Cu<sub>2</sub>GaSSe<sub>2</sub> (space group Cc, No. 9) by DFT-r2SCAN => orbital-resolved DOS at E<sub>F</sub> for Cu 3d (eV⁻¹ per Cu atom) 0.61, orbital-resolved DOS at E<sub>F</sub> for Ga 4s (eV⁻¹ per Ga atom) 0.009, orbital-resolved DOS at E<sub>F</sub> for Ga 4p (eV⁻¹ per Ga atom) 0.044, orbital-resolved DOS at E<sub>F</sub> for Se 4p (eV⁻¹ per Se atom) 0.55, orbital-resolved DOS at E<sub>F</sub> for S 3p (eV⁻¹ per S atom) 0.52
Br<sub>6</sub>Na<sub>2</sub>PuTl (space group R3, No. 146) by r2SCAN+U => enthalpy of formation -1.70 eV per atom
CuHf<sub>3</sub>InIr<sub>2</sub>Sb<sub>2</sub> (space group Imm2, No. 44) by DFT-r2SCAN => rigidity modulus 73 GPa, modulus of elasticity in tension 188 GPa
ordered W<sub>0.5</sub>Mo<sub>0.5</sub>Ge<sub>2</sub> (space group P4/mmm, No. 123) by DFT-r2SCAN => mean imaginary part of the interband dielectric function from 800 to 2500 nm 5.0
Ga2Al2N3P (space group P3m1), on the lattice of In2Al2N3P by r2SCAN+SOC => near-Fermi-level density of states (DOS, window half-width ≈ 0.2 eV) 0.063 states/eV per atom
Au<sub>5</sub>In (space group Cmmm, No. 65) by DFT-r2SCAN => mean Au Bader volume 18.7 Å³, mean In Bader volume 15.1 Å³
rock-salt BaTe (space group Fm-3m, No. 225), O<sub>Te</sub> by r2SCAN+rVV10 with HSE06 band edges => E(2+/0) - E<sub>VBM</sub> 0.08 eV, E<sub>CBM</sub> - E(2+/0) 2.22 eV
BeMg<sub>3</sub>S<sub>4</sub> (space group I-42m, No. 121) by DFT-r2SCAN => lowest ω<sub>opt</sub>(Γ) (< 0 if imaginary) 140.8 1/cm, ε<sub>∞</sub> (isotropic average) 4.052, direction-averaged n(0) 2.013, extraordinary minus ordinary refractive index -0.002
CdLi<sub>2</sub>SnTe<sub>4</sub> (space group I-42m, No. 121) by DFT-r2SCAN (remark: without LO-TO splitting) => ω<sub>max</sub>(Γ) 325 1/cm
Cu<sub>2</sub>Ga<sub>8</sub>Ir (space group C2/m, No. 12) by DFT-r2SCAN => 4p orbital population per Ga atom (occupied states) 2.1, normalized first moment of the occupied Ga 4p projected density of states about E<sub>F</sub> -4.23 eV
AsB<sub>2</sub>P (space group P-4m2, No. 115), -0.75% isotropic strain within the (100) plane by GFN1-xTB (tight binding) => lowest ω<sub>opt</sub>(Γ) (< 0 if imaginary) 217.3 1/cm
CsThReN4 (space group P21/m) by DFT-r2SCAN => energy above the ground-state hull 0.0 meV per atom, atomisation energy per atom 5.68 eV per atom, mass per unit volume 6.69 g/cc, DFT+SOC formation energy -0.906 eV per atom